Calculated properties

Calculations on Mg on In's site next to Ti on In's site in bixbyite In2O3 (space group Ia-3) with PBE0 yield a binding energy (Mg(In)^{0} + Ti(In)^{1+} -> (Mg(In)-Ti(In))^{1+}, > 0 is attractive) of 0.12 eV and a binding energy (Mg(In)^{1-} + Ti(In)^{1+} -> (Mg(In)-Ti(In))^{0}, > 0 is attractive) of 0.43 eV. Calculations on Ca on Zr's site next to Mg on Zr's site in monoclinic ZrO2 (space group P21/c) with r2SCAN meta-GGA (remark: the host may rearrange around Ca_Zr–Mg_Zr(-2)) yield a binding energy (Ca(Zr)^{2-} + Mg(Zr)^{0} -> (Ca(Zr)-Mg(Zr))^{2-}, > 0 is attractive) of 0.72 eV.